At the DFT (r2SCAN) level, orthorhombic Ba3Ag2O5 (#63) shows an OH adsorption free energy of 1.63 eV, an overpotential for water oxidation to O₂ of 0.47 V, a reaction Gibbs energy ΔG of the OH-to-O step of 1.36 eV and an absolute difference between 1.6 eV and the free energy change of the OH-to-O step of 0.24 eV.